First-principles data

monoclinic GaB$_{3}$As$_{3}$Sb in Cm, No. 8 was studied in DFT (PBEsol), where its volume equals 16.6 Å³/atom.
C at the O position (C$_{O}$) in a-HfO$_{2}$ (mean value for the sites sampled) was studied in HSE06 hybrid DFT (remark: this method failed its lab check; a learned potential made the glass), where its effective correlation energy U (charge +1) equals 0.12 eV, its effective correlation energy U (charge 0) equals 0.39 eV and its effective correlation energy U (charge -1) equals -0.24 eV.
Within r2SCAN meta-GGA, orthorhombic Ti$_{5}$MnIr$_{6}$ in Immm, No. 71 (remark: metallic, and in good metals electrons carry most of the heat) is found to have a bulk over shear modulus of 2.33, a longitudinal sound speed of 5.21 km/s, a transverse sound speed of 2.72 km/s, a mean sound speed of 3.04 km/s, a Debye temperature of 370 K and a minimum lattice thermal conductivity of 0.99 W/(m K).
Within r2SCAN meta-GGA, monoclinic La$_{2}$PtGe$_{2}$ in C2/m, No. 12 is found to have an energy of formation of -1.10 eV/atom.